First-principles data

IrMnRh2 (P4/mmm) / r2SCAN meta-GGA / nearest neighbours (Mn–Ir): 2.68 Å / nearest neighbours (Rh–Rh): 2.68 Å
AgMnSc2 (P4/mmm) / r2SCAN meta-GGA / site moments (Sc): -0.22 μB / site moments (Mn): 3.94 μB
Cu2MgSSe3Si (Cm), V_S center, under the most favorable growth conditions for the defect / r²SCAN with HSE06 band edges / formation energy with Fermi level at valence band top (charge +2): 1.05 eV / formation energy with Fermi level at valence band top (charge +1): 2.00 eV / formation energy with Fermi level at valence band top (charge 0): 2.34 eV
Ag2Au3Zn (Cmmm) / r2SCAN meta-GGA / volume: 16.9 Å³/atom
Imma Zn2SnO4(001) [spinel (100)] on Imma SiB3(100), fit 4 / r²SCAN+rVV10 / work of separation: 3.88 J/m² / shortest distance across: 1.42 Å
Rb2Cu2HfSe4 (C2/m) / r²SCAN+rVV10 / quadrupole coupling size (Cu): 7.36 MHz / highest NQR line (Cu): 4.10 MHz / field gradient Vzz (Hf): -9.94 ×10²¹ V/m² / field gradient's asymmetry (Hf): 0.33 / quadrupole coupling size (Hf): 810 MHz / highest NQR line (Hf): 172 MHz
AsFr2NaO4 (P21/m) / r2SCAN meta-GGA / mean Bader basin volume (Fr): 37.2 Å³ / mean Bader basin volume (Na): 8.6 Å³ / mean Bader basin volume (As): 7.8 Å³ / mean Bader basin volume (O): 17.8 Å³
(1 1 0) Au4Bi3Sn2 surface (C2/m), 7.9 Å thin film / WC (remark: doubtful: it includes the strain energy of another functional's geometry) / surface energy: 0.54 J/m2
KCoHfS3 (P21/m) / r²SCAN shifted to the HSE06 gap / refractive index at long wavelengths: 2.63 / electronic permittivity: 6.93 / refractive index at 589 nm: 2.68 / birefringence at long wavelengths: 0.590 / birefringence at 589 nm: 0.647 / onset of direct absorption at 1 per μm: 1.35 eV
Hf2ReS3Te3 (P3m1) / r²SCAN+rVV10 / lowest optical phonon at the zone centre (negative if imaginary): 16.41 cm⁻¹
CoF6MgNi (P-31c) / r²SCAN+U / bulk modulus: 111 GPa
L10 CuNi (P4/mmm) / r2SCAN meta-GGA / volume: 10.9 Å³/atom